{"compound": "rhombohedral SrSn2As2", "space_group": "R-3m", "method": "PBEsol", "cell volume V (hexagonal axes, Z = 3) [Å³]": 406.9}
{"compound": "rhombohedral Pb2In2STe4", "space_group": "R3m", "method": "r2SCAN+rVV10", "volume of the conventional unit cell (hexagonal axes, 27 atoms) [Å³]": 841.3}
{"compound": "tetragonal AgZnVS4", "space_group": "I-4", "method": "r2SCAN", "unit-cell volume [Å³]": 319.4, "number of formula units Z": 2, "volume per atom [Å³]": 22.81}
{"compound": "TiW3", "space_group": "Immm", "method": "PBEsol", "unit cell volume [Å³]": 124.4, "number of formula units Z": 2, "volume per atom [Å³]": 15.55}
{"compound": "monoclinic CuAuO2", "space_group": "C2/m", "method": "r2SCAN", "unit cell volume (8 atoms) [Å³]": 101.5, "volume per atom [Å³]": 12.69}
{"compound": "orthorhombic Mn3STe2", "space_group": "Imm2", "method": "PET-OMat-S (machine-learned potential)", "remark": "not the ground state", "unit-cell volume (12 atoms) [Å³]": 341.3}
{"compound": "tetragonal niobium tetratelluride (NbTe4)", "space_group": "P4/mcc", "method": "r2SCAN", "volume of the conventional unit cell (10 atoms) [Å³]": 302.2}
{"compound": "rhombohedral Cu6Hg3As4S12", "space_group": "R3", "method": "PET-MAD-S 1.6+D3(BJ) (machine-learned potential)", "conventional cell volume (hexagonal axes) [Å³]": 1503, "number of formula units Z": 3, "volume per atom [Å³]": 20.03}